Simulation summary

Within vdW-DF3-opt2, Bi4GeTe7 [P-3m1] is found to have a unit-cell volume (Z = 1) of 398.9 Å³. Within PBE, TiPdZn2 [Fm-3m] is found to have a unit-cell volume (Z = 4) of 236.6 Å³. Within r²SCAN, CoVO4 [Cmmm] is found to have a unit-cell volume of 108.5 Å³ and a number of atoms in the cell of 12. Within MEAM (force field), MnCo [R-3m] (remark: not the ground state) is found to have a unit-cell volume (hexagonal axes, Z = 3) of 69.07 Å³. Within HSE06, ordered Y2Mg0.5Zn0.5 [P4/mmm] is found to have a unit-cell volume (6 atoms) of 169.8 Å³. Within PBEsol, NbCuSe2 [P63mc] is found to have a unit-cell volume (8 atoms) of 146.2 Å³ and a volume per atom of 18.28 Å³. TaAsP [P2/c] was studied in PET-MAD-S 1.6 (machine-learned potential), where its unit-cell volume equals 408.0 Å³ and its number of atoms in the cell equals 24. Within vdW-DF2, SO2 [Fm-3m] is found to have a unit-cell volume of 136.1 Å³, a number of atoms in the cell of 12 and a volume per atom of 11.34 Å³. AgRuO3 [R-3c] was studied in r²SCAN, where its unit-cell volume (hexagonal axes) equals 763.8 Å³, its number of formula units Z equals 12 and its volume per atom equals 12.73 Å³. K2CrF5 [C2/m] was studied in PBE+U, where its unit-cell volume equals 508.2 Å³ and its number of formula units Z equals 4. Within PBE, CoRuSi2Ge2 [R-3m] is found to have a unit-cell volume (hexagonal axes) of 272.2 Å³ and a number of formula units Z of 3. In2Al2S5O [C2] was studied in PBEsol, where its unit-cell volume equals 355.0 Å³ and its number of atoms in the cell equals 20. Within PET-MAD-S 1.6 (machine-learned potential), Cs5ClI4 [Immm] is found to have a unit-cell volume of 1098 Å³, a number of formula units Z of 2 and a volume per atom of 54.90 Å³. scheelite-type YVO4 was studied in r²SCANh, where its unit-cell volume (Z = 4) equals 281.3 Å³. Within HSE06, TiZrTa2Si2 [I4mm] is found to have a unit-cell volume of 207.4 Å³ and a number of atoms in the cell of 12. NpTi2O6 [C2/m] was studied in r²SCAN, where its unit-cell volume (18 atoms) equals 223.7 Å³.